Calculated properties

Compound & Symmetry & Case & Theory & Surface energy γ [J m⁻²] \\
\hline
barium hexafluorogermanate (BaGeF$_{6}$) & R$\bar{3}$m & (11$\bar{2}$0)-oriented surface, terminated by 2 F over BaGeF$_{2}$ & r2SCAN meta-GGA & 0.31 \\
RbSF$_{5}$(210) & Pnma & - & r²SCAN+rVV10 & 0.16 \\
AlNaK$_{2}$H$_{2}$F$_{4}$(101) & I4/mmm & - & r²SCAN+rVV10 & 0.64 \\
LaNiO2 & P4/mmm & (101) surface, ending in half a plane of O over LaNiO & r2SCAN meta-GGA & 1.09 \\